First-principles data

[r²SCAN+U] Cs4Ag3NpBr12 in Im-3m, No. 229: distance to the convex hull = 19 meV per atom, D(EF) = 0.18 per eV per atom, unrenormalised electronic heat capacity coefficient = 8.6 mJ/(mol K²), theoretical density = 4.89 g/cm³, electronic density of states N(EF) with SO coupling = 0.19 per eV per atom
[DFT (r2SCAN)] Sr2IrAgC in P4/mmm: distance to the convex hull = 13 meV per atom, cohesive energy of the solid = 4.52 eV per atom, D(EF) = 0.34 per eV per atom, unrenormalised electronic heat capacity coefficient = 4.05 mJ/(mol K²), theoretical density = 6.92 g/cm³, DFT+SOC formation energy = -0.275 eV per atom
[DFT (r2SCAN)] amorphous Fe56Co20B16Si8 (remark: a learned potential made the glass): S_vib(300 K) = 2.99 k_B per atom, zero-point energy (ZPE) = 48.7 meV per atom
[DFT (r2SCAN)] BaCu5P3 in Cmcm: distance to the convex hull = 17 meV per atom, cohesive energy of the solid = 3.94 eV per atom, D(EF) = 0.36 per eV per atom, unrenormalised electronic heat capacity coefficient = 7.65 mJ/(mol K²), theoretical density = 6.47 g/cm³
[r²SCAN+U+rVV10] Cs3Cr2Br7 in I4/mmm, No. 139: distance to the convex hull = 19 meV per atom, D(EF) = 0.21 per eV per atom, unrenormalised electronic heat capacity coefficient = 6.0 mJ/(mol K²), theoretical density = 4.46 g/cm³
[DFT (r2SCAN)] Ir2In2B in Immm, No. 71: distance to the convex hull = 0.0 meV per atom, cohesive energy of the solid = 5.34 eV per atom, D(EF) = 0.29 per eV per atom, unrenormalised electronic heat capacity coefficient = 3.45 mJ/(mol K²), theoretical density = 13.02 g/cm³, DFT+SOC formation energy = -0.267 eV per atom
[PBEsol+DMFT] V2Sn in I4/mmm, No. 139: coefficient of the T-linear term in the electronic heat capacity = 6.882 mJ/(mol K²)
[DFT (r2SCAN)] Mg4Pd5Sb4 in R3m, No. 160: distance to the convex hull = 10 meV per atom, cohesive energy of the solid = 3.53 eV per atom, D(EF) = 0.37 per eV per atom, unrenormalised electronic heat capacity coefficient = 11.2 mJ/(mol K²), theoretical density = 7.25 g/cm³, DFT+SOC formation energy = -0.638 eV per atom
[r²SCAN, harmonic] BaLaPd6 in P4/mmm, No. 123: upper edge divided by lower edge of the lowest-frequency gap in the r2SCAN phonon spectrum (set to 1 without a gap) = 1, r2SCAN zero-point vibrational energy = 17.6 meV per atom, lattice vibrational entropy (r2SCAN, T = 298 K) = 372.0 J/(mol K)
[DFT (r2SCAN)] ScWCr in Imma, No. 74: distance to the convex hull = 185 meV per atom, cohesive energy of the solid = 4.98 eV per atom, D(EF) = 1.00 per eV per atom, unrenormalised electronic heat capacity coefficient = 7.05 mJ/(mol K²), theoretical density = 8.95 g/cm³, DFT+SOC formation energy = 0.193 eV per atom
[DFT (r2SCAN)] La3Pd2Pt2Ge4 in Immm, No. 71: distance to the convex hull = 0.0 meV per atom, cohesive energy of the solid = 5.33 eV per atom, D(EF) = 0.63 per eV per atom, unrenormalised electronic heat capacity coefficient = 16.3 mJ/(mol K²), theoretical density = 9.25 g/cm³, DFT+SOC formation energy = -1.059 eV per atom
[PBEsol+DMFT] FeN in I4/mmm, No. 139: coefficient of the T-linear term in the electronic heat capacity = 68.60 mJ/(mol K²)
[PBEsol+DMFT] Ni4Ag in Immm, No. 71: coefficient of the T-linear term in the electronic heat capacity = 116.00 mJ/(mol K²)
[r²SCAN, harmonic, at constant volume] MgAl2GeN4 in Pmn21, No. 31: harmonic phonon specific heat Cph at 298 K using the r2SCAN functional = 127.2 J/(mol K)
[DFT (r2SCAN)] YPd5As2 in Immm, No. 71: distance to the convex hull = 64 meV per atom, cohesive energy of the solid = 4.45 eV per atom, D(EF) = 0.54 per eV per atom, unrenormalised electronic heat capacity coefficient = 10.16 mJ/(mol K²), theoretical density = 9.26 g/cm³
[DFT (r2SCAN)] Y6Mg9Co2 in Pnnm, No. 58: distance to the convex hull = 8 meV per atom, cohesive energy of the solid = 3.02 eV per atom, D(EF) = 0.73 per eV per atom, unrenormalised electronic heat capacity coefficient = 29.2 mJ/(mol K²), theoretical density = 3.45 g/cm³
[DFT (r2SCAN)] Ba5Au4 in P21/c, No. 14: distance to the convex hull = 2 meV per atom, cohesive energy of the solid = 3.37 eV per atom, D(EF) = 0.68 per eV per atom, unrenormalised electronic heat capacity coefficient = 14.49 mJ/(mol K²), theoretical density = 7.54 g/cm³, DFT+SOC formation energy = -0.712 eV per atom
[PBEsol+DMFT] WPtNi2 in I-4m2, (100) surface, 3.6 Å film: coefficient of the T-linear term in the electronic heat capacity = 9.952 mJ/(mol K²)
[PBEsol+DMFT] V3RuN in Pm-3m, No. 221: coefficient of the T-linear term in the electronic heat capacity = 12.140 mJ/(mol K²)
[PBEsol+DMFT] LaLuCu2O5 in Cm, No. 8, [010] axis strained uniaxially by +1.2%: coefficient of the T-linear term in the electronic heat capacity = 11.664 mJ/(mol K²)
[PET-MAD, harmonic, on a structure that the potential relaxed and DFT didn't] Sc2GaTiO6 in R-3, No. 148: ω_upper/ω_lower of the lowest phonon gap (MLIP, 1 if none) = 1.02, zero-point energy from a machine-learned potential = 69.1 meV per atom, vibrational entropy at 298 K from a machine-learning potential = 169 J/(mol K)
[PET-OMAD-S (machine-learned potential)] KCu4S3 in P4/mmm, No. 123: lowest optical phonon frequency at Γ (imaginary shown as negative) = 61.17 cm^-1, mean linear expansion coefficient α at 300 K = 28.20 10⁻⁶/K, mode-averaged Grüneisen parameter at T = 300 K = 1.802, Cp at 300 K = 197.20 J/(mol K), entropy S at T = 298.15 K = 311.44 J/(mol K)
[DFT (r2SCAN)] La2Fe12P7 in Pm, No. 6: distance to the convex hull = 91 meV per atom, cohesive energy of the solid = 4.67 eV per atom, D(EF) = 0.47 per eV per atom, unrenormalised electronic heat capacity coefficient = 23.5 mJ/(mol K²), theoretical density = 6.75 g/cm³
[DFT (r2SCAN)] Fe2PdPt6 in C2/m: distance to the convex hull = 37 meV per atom, cohesive energy of the solid = 5.51 eV per atom, D(EF) = 0.72 per eV per atom, unrenormalised electronic heat capacity coefficient = 15.30 mJ/(mol K²), theoretical density = 17.41 g/cm³, DFT+SOC formation energy = -0.217 eV per atom